First-principles data

Task: estimate the PBEsol result for Ba3GeSn2O9 (space group P-3m1).
Answer: volume of the unit cell 198.7 Å³ and number of atoms in the cell 15

Task: estimate the BEEF-vdW result for BiTeI (space group P3m1).
Answer: volume of the unit cell 130.1 Å³ and number of atoms in the cell 3

Q: What does EAM (force field) give for Ti (space group #225)?
A: The volume of the unit cell is 71.72 Å³ and the number of atoms in the cell is 4.

Q: What does r²SCAN give for Cd3S4Se2Sn3 (space group #156)?
A: The volume of the unit cell (12 atoms) is 278.6 Å³.

Task: estimate the r²SCAN+SOC result for C2Ti3 (space group #164).
Answer: volume of the unit cell 60.35 Å³ and number of atoms in the cell 5

Q: What does r²SCAN give for AlNb (space group #11)?
A: The volume of the unit cell is 66.72 Å³ and the number of atoms in the cell is 4.

Task: estimate the BEEF-vdW result for Ga2O3ScZr6 (space group #12).
Answer: volume of the unit cell (24 atoms) 406.9 Å³

Task: estimate the GFN1-xTB (tight binding) result for CoNiSi4 (space group #166).
Answer: volume of the unit cell (hexagonal axes, 18 atoms) 255.3 Å³

Task: estimate the PBE result for GeCSi10 (space group Cm).
Answer: volume of the unit cell 453.5 Å³, number of atoms in the cell 24 and volume per atom 18.89 Å³

Q: What does r²SCAN give for Pt3In (space group I4/mmm)?
A: The volume of the unit cell (Z = 4) is 260.0 Å³ and the volume per atom is 16.25 Å³.

Q: What does r²SCAN give for I4Tl2Zn (space group #4)?
A: The volume of the unit cell (14 atoms) is 573.4 Å³ and the volume per atom is 40.96 Å³.

Q: What does r²SCAN+rVV10 give for GeO6Sn2 (space group #60)?
A: The volume of the unit cell is 390.2 Å³ and the number of atoms in the cell is 36.

Task: estimate the LDA result for Au3Ho (space group #59).
Answer: volume of the unit cell 146.4 Å³ and number of formula units Z 2

Q: What does PBE give for B2Cu2S3 (space group #12)?
A: The volume of the unit cell (28 atoms) is 432.3 Å³.

Q: What does PET-MAD-S 1.6+D3(BJ) (machine-learned potential) give for GaSbO4 (space group P1)?
A: The volume of the unit cell (Z = 4) is 298.5 Å³ and the volume per atom is 12.44 Å³.

Q: What does PBE give for Co2RhAl3 (space group P-3m1)?
A: The volume of the unit cell is 73.79 Å³ and the number of atoms in the cell is 6.

Q: What does rMS-RPBEl give for MoTaW4 (space group #164)?
A: The volume of the unit cell is 96.21 Å³, the number of formula units Z is 1 and the volume per atom is 16.03 Å³.

Task: estimate the HSE06 result for HfTi4W (space group #65).
Answer: volume of the unit cell 215.4 Å³ and number of atoms in the cell 12

Task: estimate the PBEsol result for BaTe3 (space group #113).
Answer: volume of the unit cell 264.0 Å³, number of formula units Z 2 and volume per atom 33.00 Å³

Q: What does PBEsol give for Cd2Mg2S5Zn (space group #8)?
A: The volume of the unit cell is 453.8 Å³ and the number of formula units Z is 2.

Q: What does optB86b-vdW give for Ge3Te4 (space group #166)?
A: The volume of the unit cell (hexagonal axes, Z = 3) is 575.4 Å³.

Q: What does r²SCAN give for Ag2Mg (space group #63)?
A: The volume of the unit cell (Z = 4) is 212.2 Å³ and the volume per atom is 17.68 Å³.

Task: estimate the OFR2 result for PdSiY (space group #194).
Answer: volume of the unit cell (Z = 2) 115.5 Å³

Q: What does PBEsol give for PtRu3 (space group #221)?
A: The volume of the unit cell (4 atoms) is 54.83 Å³.

Q: What does r²SCAN give for GaNbTi (space group #194)?
A: The volume of the unit cell (6 atoms) is 97.56 Å³.

Task: estimate the PBE result for BaCrF4 (space group #140).
Answer: volume of the unit cell 419.0 Å³, number of formula units Z 4 and volume per atom 17.46 Å³

Task: estimate the r²SCAN+rVV10 result for MgHgIn4Se8 (space group R3m).
Answer: volume of the unit cell (hexagonal axes, 42 atoms) 1092 Å³ and volume per atom 26.00 Å³

Q: What does LDA give for HgNa2Te2 (space group #139)?
A: The volume of the unit cell is 337.4 Å³, the number of atoms in the cell is 10 and the volume per atom is 33.74 Å³.

Q: What does rev-vdW-DF2 give for CSi (space group #160)?
A: The volume of the unit cell (hexagonal axes, 12 atoms) is 180.6 Å³.

Q: What does r²SCAN give for Ge2Hf2Ru (space group #127)?
A: The volume of the unit cell (10 atoms) is 170.1 Å³.

Task: estimate the PBEsol result for Ag8Ta (space group #139).
Answer: volume of the unit cell (18 atoms) 301.5 Å³

Q: What does PBEsol give for Lu2MoW (space group #99)?
A: The volume of the unit cell (4 atoms) is 82.88 Å³.